Computed values

Sn₅Cu₆ (space group C2/c)
functional: PBE
unit cell volume (44 atoms): 808.7 Å³

ScP (space group F-43m)
functional: r2SCANh
unit cell volume (8 atoms): 207.7 Å³
volume per atom: 25.96 Å³

2H-WSe₂ (space group P6₃/mmc)
functional: optB88-vdW
unit cell volume: 127.9 Å³
number of atoms in the cell: 6

Cd₅Mg₂Te₇ (space group R3m)
functional: r2SCAN
unit cell volume (hexagonal axes, 42 atoms): 1462 Å³

4H-ZnS
functional: optB88-vdW
unit cell volume: 163.7 Å³
number of formula units Z: 4
volume per atom: 20.46 Å³

Ga₇CoLa₂ (space group P4̄m2)
functional: PBE
unit cell volume (Z = 1): 198.0 Å³
volume per atom: 19.80 Å³

Ni₇Fe₅ (space group C2/m)
functional: r2SCAN
unit cell volume: 266.4 Å³
number of atoms in the cell: 24

ZnBeTe₂ (space group Pmc2₁)
functional: PBEsol
unit cell volume (Z = 2): 199.1 Å³

GaAl2As2Sb (space group P3m1)
functional: PET-OMat-S (machine-learned potential)
unit cell volume: 154.9 Å³
number of atoms in the cell: 6

SrBiO2Cl (space group Cmcm)
functional: SevenNet-l3i5 (machine-learned potential)
unit cell volume (20 atoms): 420.0 Å³

CeAgRbCl₆ (space group P3̄1c)
functional: r2SCAN+rVV10
unit cell volume: 586.6 Å³
number of formula units Z: 2

Ga₂Al₄FeSc₂ (space group I4/mmm)
functional: HSEsol
unit cell volume (Z = 2): 301.7 Å³

TiMoH3 (space group P4/nmm)
functional: r2SCAN
unit cell volume (10 atoms): 79.80 Å³

MoK₃O₄ (space group Pnma)
functional: r2SCAN+U
unit cell volume (Z = 4): 591.7 Å³

CoRhIrV (space group Pmmm)
functional: HSE06
unit cell volume: 49.89 Å³
number of formula units Z: 1

TiLiB (space group Cmcm)
functional: PET-OMAD-S (machine-learned potential)
unit cell volume (Z = 4): 151.3 Å³
volume per atom: 12.61 Å³

CuAgAl₂ (space group P6̄m2)
functional: PET-OMat-S (machine-learned potential)
unit cell volume (4 atoms): 60.94 Å³
volume per atom: 15.23 Å³

Cu₃CsS₂ (space group C2/m)
functional: r2SCAN
unit cell volume (Z = 4): 470.9 Å³

Al4Co5 (space group I4/mmm)
functional: PBEsol
unit cell volume: 208.5 Å³
number of formula units Z: 2

Si4GeSn3 (space group P2)
functional: LDA
unit cell volume: 198.4 Å³
number of formula units Z: 1

HfZrIrGe (space group Pmmn)
functional: PBE
unit cell volume: 150.5 Å³
number of atoms in the cell: 8
volume per atom: 18.81 Å³

Ag₃Ru₃MoW (space group Amm2)
functional: HSE06
unit cell volume (Z = 2): 246.9 Å³
volume per atom: 15.43 Å³

Ag₃InSb (space group Pmmn)
functional: r2SCAN
unit cell volume (10 atoms): 209.6 Å³

CdSnCl6 (space group P312)
functional: r2SCAN+rVV10
unit cell volume (Z = 1): 193.5 Å³